Computed values

Q: What does SCAN give for alpha-IrLi2O3 (space group C2/m) (remark: in its own antiferromagnetic order)?
A: The net magnetic moment is 0.00 μB/formula unit.

Q: What does r2SCAN give for hexagonal VS (space group P63/mmc)?
A: The net magnetic moment is 0.00 μB/formula unit.

Q: What does r2SCAN give for LaPd2Ge2 (space group I4/mmm)?
A: The net magnetic moment is 0.00 μB per formula unit.

Task: estimate the HSE06 result for orthorhombic Ni2Li3NaK2O4 (space group C222) (remark: another spin order may be lower).
Answer: total magnetic moment 2.00 μB/formula unit

Q: What does r2SCAN give for orthorhombic Co2Ru2MoTa (space group Imm2) (remark: another spin order may be lower)?
A: The magnetic moment per formula unit is 3.77 μB.

Task: estimate the HSE06 result for Be2TeS (space group I-42d).
Answer: total magnetic moment 0.00 μB per formula unit

Task: estimate the r2SCAN+U result for triclinic Cr6O11 (space group P-1).
Answer: magnetic moment 14.00 μB/formula unit

Task: estimate the rVV10 result for cubic GaHfNi2 (space group Fm-3m).
Answer: net moment 0.00 μB/formula unit

Q: What does r2SCAN+rVV10 give for orthorhombic ZnMg2As2 (space group Ibca)?
A: The total magnetic moment per formula unit is 0.00 μB.

Q: What does PBEsol give for orthorhombic In7Cu4Co (space group Cmm2) (remark: another spin order may be lower)?
A: The magnetic moment is 1.05 μB/formula unit.

Q: What does r2SCAN+rVV10 give for Cu2Se3 (space group P-3m1)?
A: The net moment per formula unit is 0.00 μB.

Task: estimate the r2SCAN result for rhombohedral Ti5Y3N8 (space group R-3m).
Answer: magnetic moment per formula unit 0.00 μB

Task: estimate the r2SCANh result for Mg16Sn8Ge8AsP31 (space group P1).
Answer: net magnetic moment 0.00 μB per formula unit

Task: estimate the r2SCAN+rVV10 result for Ir2SbO6 (space group C2/m).
Answer: magnetic moment per formula unit 0.00 μB

Q: What does PBE give for orthorhombic Ni4Nb3B7 (space group Cmcm)?
A: The magnetic moment is 0.00 μB/formula unit.

Q: What does r2SCAN give for ZrAuGa (space group P-6m2)?
A: The net moment is 0.00 μB/formula unit.

Task: estimate the r2SCAN+U result for MnNbBO5 (space group C2/c).
Answer: magnetic moment per formula unit 0.00 μB

Q: What does r2SCAN+rVV10 give for hexagonal Nb4LuSe8 (space group P63/mmc) (remark: the magnetic order is undecided)?
A: The total spin moment is 0.46 μB per formula unit.

Task: estimate the r2SCAN+rVV10 result for orthorhombic InYCa2Se4 (space group Cmmm).
Answer: magnetic moment 0.00 μB/formula unit

Q: What does r2SCAN+U+rVV10 give for monoclinic C4H8N2NiO6 (space group P21/c)?
A: The total magnetic moment is 0.00 μB/formula unit.

Q: What does LDA give for rhombohedral AlCr2C (space group R-3m) (remark: other calculations of this phase find no net moment)?
A: The net moment is 1.33 μB/formula unit.

Task: estimate the r2SCAN result for tetragonal Ga8NiZr2 (space group P4/mmm).
Answer: net magnetic moment 0.00 μB/formula unit

Task: estimate the r2SCAN result for rhombohedral KHf2As3O12 (space group R-3c).
Answer: magnetic moment per formula unit 0.00 μB

Q: What does PBE give for V8AlSn (space group R-3m)?
A: The net magnetic moment is 0.00 μB/formula unit.

Q: What does r2SCAN give for hexagonal SnLi (space group P62)?
A: The net magnetic moment is 0.00 μB per formula unit.

Q: What does r2SCAN give for tetragonal CoSrN (space group P42/mmc)?
A: The net magnetic moment is 0.00 μB per formula unit.

Task: estimate the BEEF-vdW result for orthorhombic Al6Co6Ti (space group Immm) (remark: another spin order may be lower).
Answer: magnetic moment 3.09 μB per formula unit

Task: estimate the PBE result for cubic Zn4Mn (space group Im-3m) (remark: not the ground state).
Answer: net magnetic moment 0.00 μB/formula unit

Task: estimate the WC result for cubic Mn3Si (space group Pm-3n) (remark: other calculations of this phase find no net moment).
Answer: magnetic moment 2.03 μB/formula unit

Q: What does r2SCAN give for Fe2Co5Al (space group I4/mmm)?
A: The net moment per formula unit is 14.39 μB.

Q: What does r2SCAN give for cubic Cr4MnCdS8 (space group F-43m)?
A: The net magnetic moment is 7.0 μB/formula unit.

Q: What does r2SCAN+rVV10 give for příbramite (CuSbSe2) (space group Pnma)?
A: The total magnetic moment is 0.00 μB per formula unit.